Simulation summary

r2SCAN + SOC gives V6CrCo (Pm-3) a MAE of 0.013 meV per magnetic atom. r2SCAN + SOC predicts that monoclinic CaMnBr4 (C2/m) has a MAE of 0.034 meV per magnetic atom.